First-principles data

Crystal; Symmetry; Case; Functional; Remark; Result
Zr2VAg; P4/mmm; -; N12; -; E_form 0.03 eV atom⁻¹
CeH2I3; P-1; -; r2SCAN+rVV10 shifted to the HSE06 gap; -; "photon energy hν at the 1 per micron onset of direct absorption 2.87 eV; calculated absorption onset relative to the band gap 0.09 eV; photon energy hν at the 10 per micron onset of direct absorption 4.73 eV; α_direct at λ = 589 nm 0.00 per μm; maximum theoretical PV efficiency for a 0.5-micrometer-thick absorber (direct absorption only) 3.7 %"
Ti2Ru3As2; R3m; Te atom occupying an As lattice site (Te(As)), site 3a at 0 0 0.74, in the growth that favours it most; r2SCAN with HSE06 band edges; further charges may be stable; E_form (EF at midgap) 0.90 eV
K6Be4O(CO3)6; R-3; -; DFT (r2SCAN); -; "per-atom electron population of the occupied K(3p) states 6.0; potassium 3p band centre (filled states only, valence band top at zero) -11.34 eV; per-atom electron population of the occupied C(2p) states 1.4; carbon 2p band centre (filled states only, valence band top at zero) -5.55 eV; per-atom electron population of the occupied O(2p) states 4.8; oxygen 2p band centre (filled states only, valence band top at zero) -2.79 eV"
Na3GaCr2S6; C2/m; -; DFT (r2SCAN); -; electron effective mass 4.10 m_0
TaIrZn2; Pmmn; -; DFT (r2SCAN); -; "absolute value of eQV_zz/h at the zinc nucleus 19.7 MHz; maximum zinc nuclear quadrupole resonance (NQR) frequency 5.59 MHz"
Na2TlPuCl6; R3; -; r2SCAN+rVV10; -; "calculated Eg (direct) 1.13 eV; calculated electronic band gap Eg with SOC included 0.98 eV"
Y2Pd3Ga5; Ibam; -; DFT (r2SCAN); -; E_form -0.82 eV atom⁻¹